| crystal | space group | system | functional | remark | result |
|---|---|---|---|---|---|
| Ra3MnNb2O9 | P-3m1 | - | r2SCAN+U | - | ⟨μ_spin(Mn)⟩ including induced moments 5 μ_B |
| In2TeSe4 | I4/m | - | r2SCAN+rVV10 | - | theoretical Eg (direct) 1.85 eV |
| triclinic Cu2AlGaSTe3 | P1 | - | r²SCAN | doubtful | direction-averaged optical dielectric constant 9.360; directionally averaged long-wavelength refractive index 3.059 |
| orthorhombic Na2GeSe3 | Cmc2_1 | - | r2SCAN+rVV10 | - | minimum energy separation to the next conduction band for states near the CBM 0.08 eV; smallest principal value of the conduction-band effective mass tensor 0.67 m₀; heaviest principal electron mass 0.91 m₀; absolute CBM offset between spin channels 0.00 eV; splitting between the lowest and next conduction bands at the conduction band minimum 0.38 eV; minimum energy spacing between the highest and second-highest valence bands near the band edge 0.00 eV |
| SrH2CaO2BrCl | Cm | - | r²SCAN | - | theoretical density 3.111 g/cm^3; mean nearest-neighbor separation 1.776 Å; a-axis length 10.66 Å; unit-cell parameter b 4.135 Å; c-axis length 7.005 Å; β (conventional cell) 106.7 degrees |
| orthorhombic barium germanide (Ba2Ge) | Pnma | mobile holes (h⁺) | HSE06+SOC | - | maximum power factor per unit relaxation time (PF/τ) for Seebeck magnitudes ≥ 100 μV/K at 300 K 3.8 ×10¹⁰ W/(m K² s) |
| NaSbO3/AgTa0.5Nb0.5O3 heterojunction, coherently strained to (001)-oriented LSAT | - | - | a dielectric-dependent hybrid+SOC | - | valence band step from AgTa0.5Nb0.5O3 to NaSbO3 -1.75 eV; theoretical bandgap of NaSbO3 3.63 eV; theoretical bandgap of AgTa0.5Nb0.5O3 2.50 eV |
| amorphous HfO2 | - | Cr on Hf's site, mean over sites, Fermi level at the valence band's top, against bcc Cr and hcp Hf | r²SCAN | the same calculation in HSE06 failed its lab check; a learned potential made the glass | formation energy in charge state +2 4.03 eV; formation energy in charge state +1 4.37 eV; formation energy in charge state 0 5.44 eV; formation energy in charge state -1 7.02 eV; formation energy in charge state -2 10.37 eV |
| tetragonal Ca4Sb2Te | I-42d | T = 300 K | r2SCAN+rVV10 | - | 50% thermal conductivity accumulation frequency 43 cm-1; 90% thermal conductivity accumulation frequency 99 cm-1 |
| tetragonal samarium molybdenum oxide (SmMoO4) | I4_1/amd | - | PBEsol | - | magnetic moment 1.0 μB/atom |
| orthorhombic bismuth titanium oxide (Bi2TiO5) | Cmc2_1 | - | r²SCAN | - | shear elastic modulus 39 GPa; modulus of elasticity 88 GPa |
| monoclinic cesium plutonium zirconium sulfide (Cs2Pu2ZrS6) | C2/m | - | r2SCAN+rVV10 | - | E above hull 19 meV atom⁻¹; cohesive energy 4.97 eV per atom; theoretical density 5.11 g/cm^3; formation energy per atom including spin-orbit coupling -1.923 eV per atom |